Computed values

Crystal	Space group	Functional	Remark	Result
η-AuSn4	Ccce	AM05	-	unit cell volume (Z = 4) 497.2 Å³; volume per atom 24.86 Å³
tetragonal GdNi$_4$Pb$_2$	No. 140	PBE+U	-	unit cell volume 489.4 Å³; number of formula units Z 4
monoclinic Hf$_2$ZrS$_6$	No. 12	PET-OMat-S+D3(BJ) (machine-learned potential)	-	unit cell volume 388.9 Å³; number of formula units Z 2
cubic Li$_4$Fe$_3$O$_8$	No. 213	r2SCAN+U	-	unit cell volume (Z = 4) 556.2 Å³
AgAuCuSbTe4	P222	HSE06	-	unit cell volume (8 atoms) 217.3 Å³
KLaSn2O6	P4/mmm	MACE-MPA-0 (machine-learned potential)	-	unit cell volume 138.2 Å³; number of formula units Z 1
trigonal Y$_3$C$_2$	No. 164	rev-vdW-DF2	-	unit cell volume 102.8 Å³; number of atoms in the cell 5; volume per atom 20.55 Å³
triclinic Li$_3$Cu$_3$Zn$_2$Al$_6$SeS$_{13}$	No. 1	HSE06	-	unit cell volume 544.9 Å³; number of formula units Z 1
tetragonal UCoAs$_2$	No. 129	r2SCAN	-	unit cell volume (Z = 2) 145.0 Å³
vacancy-ordered double perovskite Cs$_2$PdBr$_6$	-	vdW-DF-cx	-	unit cell volume 1171 Å³; number of formula units Z 4
tetragonal ordered Hf$_{0.5}$Zr$_{0.5}$Se$_2$	No. 115	PET-MAD-S 1.6+D3(BJ) (machine-learned potential)	-	unit cell volume 143.2 Å³; number of atoms in the cell 6
parkerite-type Pd$_3$Bi$_2$Se$_2$	-	MACE-MPA-0 (machine-learned potential)	-	unit cell volume (28 atoms) 633.7 Å³; volume per atom 22.63 Å³
Ca2LaSe3	Immm	MS-PBEl	-	unit cell volume 330.2 Å³; number of formula units Z 2; volume per atom 27.52 Å³
orthorhombic TaMo$_3$Ir$_2$Co$_2$	No. 42	PBEsol	-	unit cell volume (32 atoms) 444.2 Å³
Li2RhGa	F-43m	LAK	-	unit cell volume 219.2 Å³; number of atoms in the cell 16
tolbachite (CuCl$_2$)	No. 12	HSE06+D3	-	unit cell volume (6 atoms) 126.8 Å³
β-HgS	-	r2SCAN	-	unit cell volume (Z = 4) 210.4 Å³
tetragonal EuVO$_4$	No. 141	r2SCAN	-	unit cell volume (24 atoms) 334.1 Å³; volume per atom 13.92 Å³
Ti4SnB4S	R3m	r2SCAN	-	unit cell volume (hexagonal axes) 357.9 Å³; number of atoms in the cell 30
triclinic C$_{20}$H$_{26}$N$_4$O$_6$S$_2$	No. 2	r2SCAN+rVV10	-	unit cell volume 551.6 Å³; number of formula units Z 1
monoclinic Ca$_2$SiO$_4$	No. 11	r2SCAN	-	unit cell volume 183.1 Å³; number of formula units Z 2
tetragonal BaC$_4$O$_4$	No. 141	MACE-MPA-0 (machine-learned potential)	-	unit cell volume 629.6 Å³; number of atoms in the cell 36
orthorhombic RhPt$_2$B	No. 59	r2SCAN	-	unit cell volume (8 atoms) 104.5 Å³; volume per atom 13.07 Å³
tetragonal Ag$_4$Zn$_5$Al	No. 123	PBEsol	-	unit cell volume (10 atoms) 152.6 Å³
cubic Hf$_7$RhPd$_{16}$Sn$_8$	No. 225	r2SCAN	-	unit cell volume (Z = 4) 2234 Å³
monoclinic WNi$_3$P$_4$	No. 11	r2SCAN+rVV10	-	unit cell volume (16 atoms) 205.8 Å³
monoclinic AuGaSe$_2$	No. 12	PET-OMat-S (machine-learned potential)	-	unit cell volume 199.1 Å³; number of atoms in the cell 8
tetragonal Pt$_2$Cu$_3$	No. 84	MEAM (force field)	-	unit cell volume (Z = 2) 132.1 Å³; volume per atom 13.21 Å³
CO$_2$-III	No. 64	HSE06+D3	doubtful: two programs disagree under rVV10	unit cell volume 182.0 Å³; number of formula units Z 4
rhombohedral Ce$_2$SeF$_4$	No. 166	r2SCAN+D4	-	unit cell volume (hexagonal axes, Z = 3) 341.5 Å³; volume per atom 16.26 Å³
trigonal HgMnSe$_2$	No. 156	SevenNet-0 (machine-learned potential)	-	unit cell volume 113.4 Å³; number of atoms in the cell 4
CaPb3F8	Pm-3m	r2SCAN	-	unit cell volume 195.5 Å³; number of formula units Z 1; volume per atom 16.29 Å³